DFT results

1. palladium boride (Pd13B2) (space group P-1): DFT-r2SCAN magnetic moment per atom 0.0 μ_B/atom
2. manganese tin hydride (Mn3SnH) (space group Pm-3m): DFT-r2SCAN magnetic moment per atom 0.0 μ_B/atom
3. La2Rh3Au4 intermetallic (space group Fmmm): DFT-r2SCAN magnetic moment per atom 0.1 μ_B/atom
4. ordered V3W0.5Mo0.5 (space group Amm2): DFT-r2SCAN magnetic moment per atom 0.0 μ_B/atom
5. CeCuIn intermetallic (space group P-62m): DFT-r2SCAN (remark: the magnetic order is undecided) magnetic moment per atom 0.4 μ_B/atom
6. barium oxide (Ba4O3) (space group R-3m): DFT-r2SCAN magnetic moment per atom 0.0 μ_B/atom
7. La3Th4Ga3 (space group Im-3m): DFT-r2SCAN (remark: the magnetic order is undecided) magnetic moment per atom 0.2 μ_B/atom
8. manganese indium fluoride (MnIn2F6) (space group P-1): r2SCAN+U magnetic moment per atom 0.0 μ_B/atom
9. silver copper palladium oxide (Ag3CuPd3O8) (space group C2/m): r2SCAN+U magnetic moment per atom 0.0 μ_B/atom
10. rubidium cobalt fluoride (Rb2CoF6) (space group Fm-3m): DFT-HSE06 (remark: doubtful: the run may have ended in a false, metastable or unconverged electronic or spin state) magnetic moment per atom 0.1 μ_B/atom
11. bismuth chromium oxide (BiCrO4) (space group Cmcm): r2SCAN+U magnetic moment per atom 0.0 μ_B/atom
12. Ta3P6TeO24 (space group R3): DFT-r2SCAN magnetic moment per atom 0.0 μ_B/atom
13. YSb15O24 (space group Pm): DFT-r2SCAN magnetic moment per atom 0.0 μ_B/atom
14. tavorite lithium iron hydroxyphosphate: r2SCAN+U magnetic moment per atom 0.0 μ_B/atom
15. lead cadmium neptunium oxide (Pb2CdNpO6) (space group P21/c): DFT-r2SCAN magnetic moment per atom 0.0 μ_B/atom
16. Sc6MgIn intermetallic (space group Fm-3m): DFT-r2SCAN (remark: the magnetic order is undecided) magnetic moment per atom 0.0 μ_B/atom
17. K2FeCr2O8·2H2O (space group P-1): r2SCAN+U magnetic moment per atom 0.2 μ_B/atom
18. ordered VPtSe2.5Te1.5 (space group P3m1), using the Ta2Pt2Se5Te3 cell parameters: rVV10+SOC magnetic moment per atom 0.2 μ_B/atom
19. ScGaHfO5 (space group P2/m): r2SCAN+rVV10 magnetic moment per atom 0.0 μ_B/atom
20. magnesium tantalum tungsten nitride (Mg2Ta3WN6) (space group P63/mcm): DFT-r2SCAN magnetic moment per atom 0.1 μ_B/atom
21. chalcopyrite silver aluminum selenide (space group I-42d): DFT-r2SCAN magnetic moment per atom 0.0 μ_B/atom
22. manganese chromium telluride (MnCr2Te4) (space group P-1): DFT-PBEsol magnetic moment per atom 0.0 μ_B/atom
23. tungsten pentachloride (space group C2/m): r2SCAN+U+rVV10 magnetic moment per atom 0.2 μ_B/atom
24. Y5Sn3 intermetallic (space group I4/mcm): DFT-r2SCAN magnetic moment per atom 0.4 μ_B/atom
25. Ta2Al5Co intermetallic (space group Cmmm): DFT-PBEsol (remark: not the ground state) magnetic moment per atom 0.3 μ_B/atom
26. cobalt tantalum oxide (Co2Ta2O7) (space group C2/m): r2SCAN+U magnetic moment per atom 0.0 μ_B/atom
27. PtC6N4H12Cl2 (space group P-1): r2SCAN+rVV10 magnetic moment per atom 0.0 μ_B/atom
28. MnFePtNi3 intermetallic (space group Pmmm), 1/1 SL: OFR2 magnetic moment per atom 1.4 μ_B/atom
29. lead magnesium chloride (PbMgCl6) (space group P-31c): DFT-r2SCAN magnetic moment per atom 0.0 μ_B/atom
30. alpha-lithium metaborate: DFT-r2SCAN magnetic moment per atom 0.0 μ_B/atom
31. Mg2ZrIr intermetallic (space group Fm-3m): DFT-r2SCAN magnetic moment per atom 0.0 μ_B/atom
32. YMg4Co (space group Pmma): DFT-r2SCAN magnetic moment per atom 0.1 μ_B/atom